Computed values

| Crystal | Space group | Method | Result |
|---|---|---|---|
| rhombohedral AgNaC2N2 | R-3m | LDA | cell volume (hexagonal axes, 18 atoms) 276.8 Å³ |
| hexagonal AgZr3Hf3Sb2 | P-62m | PBEsol | unit cell volume 191.2 Å³; number of atoms in the cell 9 |
| tetragonal Ni2PtY3 | P4/mmm | MACE-MPA-0 (machine-learned potential) | volume of the conventional unit cell 121.5 Å³; number of atoms in the cell 6 |
| trigonal Sc6S7 | P-3 | r2SCAN+rVV10 | conventional cell volume (78 atoms) 1474 Å³; volume per atom 18.90 Å³ |
| IrWO5 | Amm2 | PBEsol | volume of the unit cell (Z = 2) 181.1 Å³ |
| monoclinic ThLaPS3 | P2_1/m | r2SCAN | conventional cell volume 270.8 Å³; number of formula units Z 2; volume per atom 22.57 Å³ |
| cubic NiMg3O4 | Pm-3m | r2SCAN | unit cell volume 73.47 Å³; number of formula units Z 1; volume per atom 9.183 Å³ |
| tetragonal Hg2GeSiAs4 | I-4 | PBEsol | cell volume 391.5 Å³; number of formula units Z 2; volume per atom 24.47 Å³ |
| rhombohedral Mg2TeSe | R-3m | PBEsol | cell volume (hexagonal axes) 275.3 Å³; number of formula units Z 3 |
| Sr2PtZn | R3m | rev-vdW-DF2 | cell volume V (hexagonal axes) 387.8 Å³; number of formula units Z 3 |
| SrMgZnSi2 | I-4m2 | r2SCAN | unit cell volume 206.3 Å³; number of formula units Z 2 |
| rhombohedral SrBaNBr | R3m | PET-MAD-S 1.6 (machine-learned potential) | unit cell volume (hexagonal axes, 12 atoms) 323.0 Å³ |
| pyrochlore Pt2Dy2O7 | - | r2SCAN | cell volume 1054 Å³; number of atoms in the cell 88 |
| trigonal MoTaN2 | P-3m1 | r2SCAN | cell volume V 41.64 Å³; number of formula units Z 1 |
| tetragonal Pd2NdSi2 | I4/mmm | r2SCAN | unit cell volume (10 atoms) 176.8 Å³; volume per atom 17.68 Å³ |
| orthorhombic Sc3YBN5 | Imm2 | PBEsol | unit cell volume 229.4 Å³; number of atoms in the cell 20; volume per atom 11.47 Å³ |
| monoclinic Ti2In2O7 | C2/m | r2SCAN | volume of the conventional unit cell (Z = 2) 301.2 Å³ |
| orthorhombic Sc13Ge16 | Cmcm | r2SCAN | unit cell volume 2203 Å³; number of formula units Z 4 |
| rocksalt cadmium(II) selenide | - | CHGNet 0.3.0 (machine-learned potential) | cell volume V 194.0 Å³; number of formula units Z 4 |
| orthorhombic RhNiPr | Imma | r2SCAN | unit cell volume 208.3 Å³; number of atoms in the cell 12 |
| chalcopyrite zinc silicon diphosphide | - | PBE | unit-cell volume 312.0 Å³; number of formula units Z 4; volume per atom 19.50 Å³ |
| hexagonal dirubidium telluride | P6_3/mmc | r2SCAN+rVV10 | unit-cell volume (Z = 2) 247.6 Å³ |
| cubic AgCuZrMg | F-43m | r2SCAN+SOC | volume of the unit cell 280.5 Å³; number of formula units Z 4 |
| cubic NbTi7N8 | Fm-3m | r2SCAN | cell volume V (Z = 4) 617.6 Å³ |
| rhombohedral Al2Fe4WTi | R3m | r2SCAN | unit cell volume (hexagonal axes, Z = 9) 944.6 Å³ |
| rhombohedral BeSnSe2 | R-3m | PBEsol | unit cell volume (hexagonal axes) 239.3 Å³; number of formula units Z 3 |
| tetragonal MoTiBa2O6 | P4/mmm | PBEsol | unit-cell volume (10 atoms) 127.1 Å³; volume per atom 12.71 Å³ |
| rhombohedral Pt3Se4 | R-3m | r2SCAN+rVV10 | conventional cell volume (hexagonal axes) 421.8 Å³; number of formula units Z 3 |
| Ce4Mn4Si3Ge | I4mm | r2SCAN | volume of the unit cell 448.0 Å³; number of formula units Z 2 |
| triclinic WScBe2S3O3 | P1 | r2SCAN | cell volume (Z = 1) 133.2 Å³ |
| NbNi2Cu | I4/mmm | LDA | conventional cell volume (8 atoms) 96.21 Å³; volume per atom 12.03 Å³ |
| CaNiSiGe2 | I4mm | MACE-MPA-0 (machine-learned potential) | conventional cell volume 179.7 Å³; number of formula units Z 2 |